Simulation summary

Compound & Space group & Method & Remark & Result \\
\hline
Cs2Na3LiAsP & Pm & r2SCAN+D3(BJ) & - & cell volume 242.2 Å³; number of formula units Z 1 \\
monoclinic La₂Ti₂O₇ & - & optB88-vdW & - & cell volume (Z = 4) 563.6 Å³ \\
tetragonal Mg₄CuZn & #97 & r²SCAN & - & cell volume (12 atoms) 222.1 Å³ \\
cubic NaBaHfNbO₆ & #216 & GGA-PBEsol & - & cell volume 532.6 Å³; number of atoms in the cell 40 \\
monoclinic Ag₈Sn₃ & #12 & r²SCAN & - & cell volume (22 atoms) 420.9 Å³ \\
orthorhombic Cu₂InBSe₄ & #40 & GGA-PBEsol & doubtful: it relaxed to a cell whose proportions differ from the given one's by over 8% & cell volume 647.1 Å³; number of atoms in the cell 32; volume per atom 20.22 Å³ \\
ThCr2Si2-type BaPd2As2 & I4/mmm & optB88-vdW & - & cell volume 215.6 Å³; number of atoms in the cell 10 \\
monoclinic ScCo₃P₂ & #12 & r²SCAN & - & cell volume (36 atoms) 433.4 Å³ \\
orthorhombic Y₂ZrP₃ & #69 & PET-OMat-S (machine-learned potential) & - & cell volume (24 atoms) 506.8 Å³ \\
tetragonal Nb₃Mo₂Co & #123 & HSE & - & cell volume (6 atoms) 94.21 Å³ \\
η-AuSn₄ & #68 & r2SCAN+D3 & - & cell volume 499.2 Å³; number of atoms in the cell 20 \\
Zr2MoAg & P4/mmm & N12 & - & cell volume (4 atoms) 76.65 Å³ \\
triclinic Te₂Se₃Br & #2 & r2SCAN+rVV10 & - & cell volume 379.9 Å³; number of atoms in the cell 12; volume per atom 31.66 Å³ \\
tetragonal NaLaSn₂O₆ & #123 & GGA-PBEsol & - & cell volume (Z = 1) 132.5 Å³; volume per atom 13.25 Å³ \\
monoclinic In₄SeS₄ & #12 & GGA-PBEsol & - & cell volume 413.4 Å³; number of atoms in the cell 18 \\
NbReS2Te2 & P-6m2 & rev-vdW-DF2 & - & cell volume 132.0 Å³; number of formula units Z 1 \\